DFT results

SrAgMgF6 (P42nm) was studied in r2SCAN shifted to the HSE06 gap, where its calculated onset above band gap equals 0.00 eV, its onset of direct absorption at 10 per μm equals 3.20 eV, its direct absorption at 589 nm equals 0.00 per μm and its efficiency of an ideal solar cell 0.5 μm thick by direct absorption equals 4.0 %.
Within r2SCAN+rVV10 shifted to the HSE06 gap, BaGeS₂ (Pmc2₁) is found to have a calculated onset above band gap of 0.12 eV, an onset of direct absorption at 10 per μm of 2.11 eV, a direct absorption at 589 nm of 9.4 per μm and an efficiency of an ideal solar cell 0.5 μm thick by direct absorption of 26.7 %.